Formula, Space group, System, Theory, Remark, Result
beta-Ga2O3, C2/m, Ca on Ga's site next to N on O's site, HSE06 hybrid DFT, Ca_Ga–N_O(+1) has rearranged away from the named sites; the host may rearrange around Ca_Ga–N_O(+1), "association energy (Fermi energy at mid-gap, energy released on pairing) -0.22 eV"
C-type Y₂O₃, -, complex of N at the O position and the O vacancy, PBE0, -, "association energy (N(O)²⁺ + V(O)²⁺ ⇌ (N(O)-V(O))⁴⁺, energy released on pairing) -0.51 eV; association energy (N(O)⁰ + V(O)²⁺ ⇌ (N(O)-V(O))²⁺, energy released on pairing) 0.17 eV; association energy (N(O)⁻ + V(O)²⁺ ⇌ (N(O)-V(O))⁺, energy released on pairing) 0.93 eV; association energy (N(O)⁻ + V(O)⁺ ⇌ (N(O)-V(O))⁰, energy released on pairing) 0.45 eV; association energy (N(O)⁻ + V(O)⁰ ⇌ (N(O)-V(O))⁻, energy released on pairing) 0.09 eV; association energy (N(O)⁻ + V(O)⁻ ⇌ (N(O)-V(O))²⁻, energy released on pairing) -0.13 eV"
molybdenite (MoS₂), "P6₃/mmc, No. 194", complex of P at the S position and the Mo vacancy, HSE06 hybrid DFT, P_S–v_Mo(-1) can rearrange into a lower defect; P_S–v_Mo can rearrange into a lower defect, "association energy (P(S)⁻ + V(Mo)⁰ ⇌ (P(S)-V(Mo))⁻, energy released on pairing) 1.43 eV"
baddeleyite (ZrO₂), -, complex of Nb at the Zr position and F at an interstitial site, HSE06 hybrid DFT, Nb_Zr–F_i(+2) can rearrange into a lower defect; Nb_Zr–F_i(+2) is lower with its parts further apart; Nb_Zr–F_i can rearrange into a lower defect; the host may rearrange around Nb_Zr–F_i(+2); F_i(+1) can rearrange into a lower defect; F_i can rearrange into a lower defect, "association energy (Fermi level at the host's own trapped hole's level, energy released on pairing) -0.16 eV"
monoclinic HfO₂, "P2₁/c, No. 14", complex of Al at the Hf position and Nb at the Hf position, PBE0, -, "association energy (Al(Hf)⁰ + Nb(Hf)⁺ ⇌ (Al(Hf)-Nb(Hf))⁺, energy released on pairing) 0.20 eV; association energy (Al(Hf)⁻ + Nb(Hf)⁺ ⇌ (Al(Hf)-Nb(Hf))⁰, energy released on pairing) 0.43 eV; association energy (Al(Hf)⁻ + Nb(Hf)⁰ ⇌ (Al(Hf)-Nb(Hf))⁻, energy released on pairing) 0.07 eV; association energy (Al(Hf)⁻ + Nb(Hf)⁻ ⇌ (Al(Hf)-Nb(Hf))²⁻, energy released on pairing) -0.11 eV"
diamond cubic Si, "Fd3̄m, No. 227", complex of substitutional Ge and Li at an interstitial site, HSE06 hybrid DFT, -, "association energy (Fermi energy at the valence band edge, energy released on pairing) 0.02 eV; association energy (Fermi energy at mid-gap, energy released on pairing) 0.02 eV; association energy (Fermi energy at the conduction band edge, energy released on pairing) 0.02 eV; association energy (neutral defects, energy released on pairing) 0.02 eV"
rutile SnO₂, -, complex of F at the O position and N at the O position, PBE0, F_O–N_O(+5) may not be converged; the host may rearrange around F_O–N_O(+5); N_O(+4) may not be converged; the host may rearrange around N_O(+4), "association energy (F(O)⁺ + N(O)⁴⁺ ⇌ (F(O)-N(O))⁵⁺, energy released on pairing) -0.99 eV"
rutile GeO2, P42/mnm, As on Ge's site next to a vacancy of Ge, PBE0, the host may rearrange around As_Ge–v_Ge(0); As_Ge–v_Ge can rearrange into a lower defect; the host may rearrange around v_Ge(-1); v_Ge can rearrange into a lower defect, "association energy (As(Ge)⁺ + V(Ge)⁻ ⇌ (As(Ge)-V(Ge))⁰, energy released on pairing) 1.02 eV"
ordered Hf₀.₅Zr₀.₅O₂, "Pc, No. 7", "complex of Ga at the Hf position and Ga at the Hf position, atomically ordered alloy", HSE06 hybrid DFT, some electrons of Ga_Hf–Ga_Hf(-4) may be the host's own; some electrons of Ga_Hf(-3) may be the host's own; the host may rearrange around Ga_Hf(-3), "association energy (Ga(Hf)³⁻ + Ga(Hf)⁻ ⇌ (Ga(Hf)-Ga(Hf))⁴⁻, energy released on pairing) 0.06 eV"
4H-SiC, P63mc, C on Si's site next to O on C's site, r2SCAN meta-GGA, -, "association energy (C(Si)⁰ + O(C)²⁺ ⇌ (C(Si)-O(C))²⁺, energy released on pairing) 1.55 eV; association energy (C(Si)⁰ + O(C)⁺ ⇌ (C(Si)-O(C))⁺, energy released on pairing) 2.34 eV; association energy (C(Si)⁰ + O(C)⁰ ⇌ (C(Si)-O(C))⁰, energy released on pairing) 2.16 eV"
monoclinic InGaZnO₄ (indium gallium zinc oxide), "P2/m, No. 10", "complex of Hf at the In position and F at an interstitial site, atomically ordered alloy", HSE06 hybrid DFT, the host may rearrange around Hf_In–F_i(+1); Hf_In–F_i can rearrange into a lower defect; F_i can rearrange into a lower defect, "association energy (Hf(In)⁺ + Fᵢ⁰ ⇌ (Hf(In)-Fᵢ)⁺, energy released on pairing) 0.19 eV"
α-Al₂O₃, -, complex of Mg at the Al position and Zn at the Al position, r2SCAN meta-GGA, -, "association energy (Mg(Al)⁰ + Zn(Al)⁺ ⇌ (Mg(Al)-Zn(Al))⁺, energy released on pairing) 0.13 eV; association energy (Mg(Al)⁰ + Zn(Al)⁰ ⇌ (Mg(Al)-Zn(Al))⁰, energy released on pairing) 0.46 eV; association energy (Mg(Al)⁻ + Zn(Al)⁰ ⇌ (Mg(Al)-Zn(Al))⁻, energy released on pairing) 0.10 eV; association energy (Mg(Al)⁻ + Zn(Al)⁻ ⇌ (Mg(Al)-Zn(Al))²⁻, energy released on pairing) -0.46 eV"
zinc-blende InP, F-43m, Zn on In's site next to a vacancy of P, HSE06 hybrid DFT, -, "association energy (Fermi energy at the valence band edge, energy released on pairing) 1.26 eV; association energy (Fermi energy at mid-gap, energy released on pairing) 0.75 eV; association energy (Fermi energy at the conduction band edge, energy released on pairing) 0.21 eV; association energy (neutral defects, energy released on pairing) 1.96 eV"
bixbyite In2O3, Ia-3, Mo on In's site next to a vacancy of In, r2SCAN meta-GGA, -, "association energy (Mo(In)⁺ + V(In)⁻ ⇌ (Mo(In)-V(In))⁰, energy released on pairing) 4.10 eV"
alpha-quartz SiO₂, -, oxygen–silicon divacancy, r2SCAN meta-GGA, v_O–v_Si(-4) may not be converged; v_Si(-4) may not be converged, "association energy (V(O)⁰ + V(Si)⁴⁻ ⇌ (V(O)-V(Si))⁴⁻, energy released on pairing) 1.06 eV"
rock-salt MgO, -, complex of F at the O position and N at the O position, HSE06 hybrid DFT, F_O–N_O(+4) may not be converged; N_O(+4) may not be converged, "association energy (Fermi energy at the valence band edge, energy released on pairing) -1.01 eV"
zinc-blende GaP, "F4̄3m, No. 216", complex of S at the P position and Te at the P position, HSE06 hybrid DFT, the host may rearrange around S_P–Te_P(0), "association energy (S(P)⁺ + Te(P)⁺ + 2 e⁻ ⇌ (S(P)-Te(P))⁰, energy released on pairing) 0.83 eV"
wurtzite GaN, -, complex of P at the N position and H at an interstitial site, HSE06 hybrid DFT, -, "association energy (P(N)⁰ + Hᵢ⁺ ⇌ (P(N)-Hᵢ)⁺, energy released on pairing) 0.03 eV; association energy (P(N)⁰ + Hᵢ⁻ ⇌ (P(N)-Hᵢ)⁻, energy released on pairing) 0.35 eV"
w-AlN, -, complex of Hf at the Al position and the Al vacancy, HSE06 hybrid DFT, v_Al can rearrange into a lower defect, "association energy (Fermi energy at the valence band edge, energy released on pairing) -0.55 eV; association energy (Fermi energy at mid-gap, energy released on pairing) 2.08 eV; association energy (Fermi energy at the conduction band edge, energy released on pairing) 1.32 eV; association energy (neutral defects, energy released on pairing) 4.24 eV"